First-principles data

r2SCAN predicts that MoY6O12 (R-3, no. 148) (no spin) has a mass per unit volume of 5.33 g/cc and a cohesive energy of the solid of 6.95 eV atom⁻¹.
r2SCAN+U predicts that Fe4Bi2O9 (Pbam, no. 55) has a mass per unit volume of 6.35 g/cc and a signed distance to the hull of all other phases (positive above) of 0 meV per atom. In the lab, it shows a density of 6.51 g/cm³ (orthorhombic, ceramic).
r2SCAN+rVV10 gives Ga2MgGe2As2 (R-3m, no. 166) a mass per unit volume of 5.08 g/cc, a signed distance to the hull of all other phases (positive above) of 50 meV per atom, a cohesive energy of the solid of 3.46 eV atom⁻¹ and a DOS at EF of 0.06 per eV per atom.
r2SCAN+rVV10 predicts that Si₂₇.₁Sr₁₄.₆O₃₇.₃N₂₁ glass (remark: a learned potential made the glass) has a mass density ρm of 3.469 g/cc, an elastic modulus of 90.786 GPa, an avg. CN of cations of 5.000, an average distance between bonded atoms of 2.142 Å and a formation energy per atom of -2.419 eV atom⁻¹.
r2SCAN+U predicts that V2TiO6 (P4_12_12, no. 92) has a mass per unit volume of 4.04 g/cc and a signed distance to the hull of all other phases (positive above) of 37 meV per atom.
r2SCAN+rVV10 predicts that CH3N5OZn (Pbcm, no. 57) has a mass per unit volume of 2.62 g/cc.
r2SCAN gives BaSiTeO6 (P312, no. 149) a mass per unit volume of 5.14 g/cc, a signed distance to the hull of all other phases (positive above) of 18 meV per atom and a cohesive energy of the solid of 5.18 eV atom⁻¹.
r2SCAN gives Na3Y4AgSe4S4 (Cm) a mass per unit volume of 4.24 g/cc, a signed distance to the hull of all other phases (positive above) of 22 meV per atom and a cohesive energy of the solid of 4.69 eV atom⁻¹.
r2SCAN gives Au15Cu30Na6K8 (P4/mmm, no. 123) a mass per unit volume of 8.17 g/cc, a signed distance to the hull of all other phases (positive above) of 60 meV per atom, a cohesive energy of the solid of 3.19 eV atom⁻¹ and a DOS at EF of 0.24 per eV per atom.
r2SCAN+rVV10 gives In4Tl (I4/m, no. 87) a mass per unit volume of 8.36 g/cc, a signed distance to the hull of all other phases (positive above) of 22 meV per atom, a cohesive energy of the solid of 2.57 eV atom⁻¹ and a DOS at EF of 0.42 per eV per atom.
r2SCAN+rVV10 predicts that amorphous Hf0.66Si0.21Al0.13O1.66N0.18 (remark: a learned potential made the glass) has a dens. of 7.54 g/cc.
r2SCAN predicts that iridium oxide (IrO2) (P-3m1, no. 164) has a mass per unit volume of 10.25 g/cc, a cohesive energy of the solid of 4.91 eV atom⁻¹ and a DOS at EF of 0.724 per eV per atom. Experiment gives IrO2 (tetragonal, P42/mnm) a density of 11.7 g/cm³ (298 K) and a cohesive energy of 4.6736 eV per atom (0 K).